Computed values

We ran r2SCAN on F4KNp in Cmmm, #65 and found that its conduction-band density-of-states effective mass is 11 m0, its conduction-band effective DOS at room temperature is 8.5e+20 cm^-3, its splitting between the lowest CB and the next like-spin CB is 0.01 eV, its hole density-of-states effective mass is 50 m0, its VB effective density of states at room temperature is 8.8e+21 cm^-3 and its splitting between the top valence band and the next same-spin band is 0.00 eV.

When PdPO4·H2O in C2/c, #15 is calculated with r2SCAN, the conduction-band density-of-states effective mass is 7.1 m0, the conduction-band effective DOS at room temperature is 4.7e+20 cm^-3, the splitting between the lowest CB and the next like-spin CB is 0.00 eV, the effective mass of holes is 4.2 m0, the hole density-of-states effective mass is 6.5 m0 and the VB effective density of states at room temperature is 4.2e+20 cm^-3.